Computed values

- Al8Cu4Zr (space group I4/mmm): PET-OMat-S (machine-learned potential) K0 110 GPa